Calculated properties

formula & space group & method & unit cell volume [Å³] & number of formula units Z & volume per atom [Å³] \\
\hline
tetragonal Ta$_4$CoSi & I422 & PBEsol & 185.6 & 2 & 15.47 \\